DFT results

Formula & Symmetry & System & Functional & Remark & Result & observed \\
\hline
CsBrCl$_2$ & P6$_3$/mmc & - & HSE06+D3 & - & formation energy -1.2 eV/atom & - \\
ZrNiRhAl & F-43m & - & DFT (r2SCAN) & - & C$_{abs}$/V of a small sphere in water (400–700 nm) 11 μm²/μm³; C$_{abs}$/V of a small sphere in water (700–1350 nm) 7.3 μm²/μm³ & - \\
monoclinic BiMnO$_3$ & C2/c & - & DFT (r2SCAN) & - & first-neighbor distance r(Mn–O) 1.93 Å; first-neighbor distance r(Bi–O) 2.23 Å & - \\
Ti$_3$BBi & Cmcm & - & DFT (r2SCAN) & - & lightness (L*) 76; a* (CIELAB colour) -2; CIE b* 4; C* 5 & - \\
NaMo(SO$_4$)$_2$ & P$\bar{3}$ & - & r²SCAN+U & - & energy above the convex hull 0.0 meV/atom; volumetric mass density 3.37 g/cm^3 & - \\
amorphous Zn65W20Ga15 oxide & - & - & r²SCAN+rVV10 & a learned potential made the glass & harmonic heat capacity at 500 K 0.487 J/g·K; harmonic heat capacity at 600 K 0.503 J/g·K & - \\
MnCoIrSn & Pmmm & - & DFT (r2SCAN) & doubtful: it relaxed to a cell whose proportions differ from the given one's by over 8% & lowest zone-centre optic mode frequency (negative when imaginary) 92.17 cm-1 & - \\
Ra3SeS2 & P-3m1 & - & DFT (r2SCAN) & - & r2SCAN-calculated gap in the absence of spin-orbit effects 2.65 eV & - \\
BaSr$_2$MgSi$_2$O$_8$ & P$\bar{3}$m1 & V$_{Mg}$ center & r²SCAN with HSE06 band edges & - & emission FWHM at 300 K for electron capture in charge state -1 0.71 eV & - \\
SnF$_2$ & P$\bar{3}$m1 & - & r²SCAN+rVV10 & - & energy above the convex hull 111 meV/atom; energy of cohesion 4.08 eV/atom; volumetric mass density 4.95 g/cm^3; energy of formation including the spin-orbit interaction -2.323 eV/atom & SnF2 (C2/c): cohesive energy 3.81 eV per atom (heats of formation); SnF2 (monoclinic, C2/c): density 4.8749 g/cm³ (single crystal, 293 K, buoyancy), formation enthalpy -2.24 eV/atom \\
Ca2RuH6 & Fm-3m & - & DFT-PBEsol & without LO-TO splitting & maximum zone-center phonon frequency (no LO-TO splitting) 1825 cm-1 & - \\
Ta3Nb4Zn & P4/mmm & - & DFT (r2SCAN) & - & modulus of elasticity in shear 45.6 GPa; Young's modulus 126 GPa; Poisson coefficient 0.38; volumetric mass density 11.6 g/cm^3; modulus of hydrostatic compression 181 GPa; universal anisotropy index A^U 0.26 & - \\
CaPd2F6 & C2/c & - & r²SCAN shifted to the HSE06 gap & - & static refractive index n(0) 1.77; high-frequency relative permittivity 3.15; real part of the complex refractive index at 589 nm 1.87; optical anisotropy Δn in the long-wavelength limit 0.225; Δn(589 nm) 0.334; threshold energy for direct absorption of 1 per micrometer 2.75 eV & - \\
glassy Ti$_{0.52}$Si$_{0.3}$La$_{0.18}$O$_{1.91}$ & - & - & r²SCAN+rVV10 & a learned potential made the glass; this method failed its lab check; its conductivities tend to be low & thermal conductivity (Allen-Feldman, 100 K) 0.422 W m⁻¹ K⁻¹; thermal conductivity (Allen-Feldman, 150 K) 0.596 W m⁻¹ K⁻¹; thermal conductivity (Allen-Feldman, 200 K) 0.722 W m⁻¹ K⁻¹; thermal conductivity (Allen-Feldman, 250 K) 0.813 W m⁻¹ K⁻¹; thermal conductivity (Allen-Feldman, 400 K) 0.969 W m⁻¹ K⁻¹; thermal conductivity (Allen-Feldman, 500 K) 1.02 W m⁻¹ K⁻¹ & - \\
ScTi$_4$Te$_8$ & R$\bar{3}$m & - & r²SCAN+rVV10 & - & formation energy -0.9 eV/atom & - \\
Cu2ZnSnSe3S & Cm & - & DFT (r2SCAN) & - & vibrational free energy F$_{vib}$ at T = 50 K 28 meV/atom; vibrational free energy F$_{vib}$ at T = 100 K 23 meV/atom; vibrational free energy F$_{vib}$ at T = 200 K 1 meV/atom; vibrational free energy F$_{vib}$ at T = 298 K -32 meV/atom; vibrational free energy F$_{vib}$ at T = 600 K -176 meV/atom; vibrational free energy F$_{vib}$ at T = 1000 K -427 meV/atom & - \\
BiInO$_3$ (100) [Pna2$_1$]/AgAlSe$_2$ (110) [I$\bar{4}$2d] interface & - & - & r²SCAN+rVV10 with HSE06 band edges & - & valence band discontinuity ΔE$_v$ (positive if higher in BiInO$_3$) -1.34 eV; conduction band discontinuity ΔE$_c$ (positive if higher in BiInO$_3$) 0.182 eV & - \\
Nb$_2$NiBi & P2$_1$/m & - & hybrid DFT (HSE06) & - & computed bandgap energy 0.0 eV & - \\
AlB2-type CrB$_2$ & P6/mmm & +3% biaxial strain in the (0001) plane & PBEsol+DMFT & - & max. long-lived d moment (PM state) 0.679 μB; largest equal-time local magnetic moment of any d shell 1.992 μB; m*/m$_{band}$ 1.667 & - \\
Cs$_2$PbF$_2$Br$_4$ & C2/m & - & vdW-DF-cx & - & computed direct gap E$_g$,dir 0.607 eV & - \\
Ta$_6$Fe$_7$ & R$\bar{3}$m & - & DFT (r2SCAN) & - & volumetric mass density 13.21 g/cm^3; E$_{hull}$ (compound itself excluded from the hull) -4 meV/atom; energy of cohesion 6.28 eV/atom; DOS at E$_F$ 0.78 per eV per atom & - \\
SnO & Pca2$_1$ & - & hybrid DFT (HSE06) & - & computed min. direct gap 2.63 eV & SnO (P4/nmm): smallest direct gap 2.5 eV \\
Zr5Ir6Zn & Immm & - & DFT (r2SCAN) & - & Zr 4d partial density of states at the Fermi level per eV per Zr atom 0.77; Ir 5d partial density of states at the Fermi level per eV per Ir atom 0.31; Zn 3d partial density of states at the Fermi level per eV per Zn atom 0.008 & - \\
MgB$_{12}$C$_2$ & Imma & H$_{i}$ center & r²SCAN with HSE06 band edges & further charges may be stable & ε(1+/1−) − E$_v$ 2.82 eV; E$_c$ − ε(1+/1−) 0.12 eV & - \\
RbBr (100) [Fm$\bar{3}$m] grown on K$_3$P (0001) [P6$_3$/mmc] & - & - & r²SCAN+rVV10 & - & work of separation W$_{sep}$ 0.245 J/m2; minimum atom–atom distance between film and substrate 3.16 Å; dipole potential step across the interface -0.110 eV & - \\
Fe$_6$CoPt$_2$ & I4/mmm & u: 6.2, double counting: fixed, bands: r2scan, kelvin: 600 & r²SCAN+DMFT at 600 K with U = 6.2 eV and a fixed double counting, paramagnetic & - & paramagnetic DMFT band gap 0.0 eV; maximum single-axis long-lived local moment of the paramagnetic phase from DMFT 2.27 μB; largest instantaneous local magnetic moment along one axis from DMFT 2.62 μB & - \\
P63/mmc CrSb(0001) on R-3m UO2F2(0001) & - & - & r²SCAN+rVV10 & - & minimum atom–atom distance between film and substrate 1.94 Å; dipole potential step across the interface -3.36 eV & - \\
NaBa$_3$PdO$_6$ & R$\bar{3}$c & - & DFT (r2SCAN) & - & maximum local moment m$_{max}$ 0.27 μB; spontaneous magnetization 0.07 T; absolute spin polarisation at the Fermi level 98 %; energy by which FM order is favored over the best competing order 18 meV per magnetic atom & - \\
MgIn$_2$Ga$_4$ & Cmmm & - & DFT (r2SCAN) & - & shortest Ga–Ga distance 2.86 Å; first-neighbor distance r(Mg–Ga) 2.88 Å; first-neighbor distance r(In–Ga) 3.06 Å & - \\
RbCuCoTe$_2$ & I$\bar{4}$m2 & - & MACE-MPA-0 (machine-learned potential) & - & elastic constant C$_{44}$ 12.20 GPa; ν$_{VRH}$ 0.254; polycrystalline longitudinal sound velocity 2.622 km s⁻¹; transverse acoustic velocity v$_T$ in polycrystalline form 1.505 km s⁻¹; Debye temperature Θ$_D$ from the average sound velocity 164.4 K & - \\
C$_9$H$_{16}$B$_9$NO & P$\bar{1}$ & - & r²SCAN+rVV10 & - & 44 component of the elastic stiffness tensor in Voigt notation 4.8 GPa; 55 component of the elastic stiffness tensor in Voigt notation 6.4 GPa; 66 component of the elastic stiffness tensor in Voigt notation 7.3 GPa; 14 component of the elastic stiffness tensor in Voigt notation 1.0 GPa; 15 component of the elastic stiffness tensor in Voigt notation -0.9 GPa; 16 component of the elastic stiffness tensor in Voigt notation -3.9 GPa & - \\
BaYAgSe3 & Cmcm & (110) surface, 12.1 Å film & vdW-DF3-opt2 & doubtful: it includes the strain energy of another functional's geometry & surface formation energy 0.7 J/m2 & - \\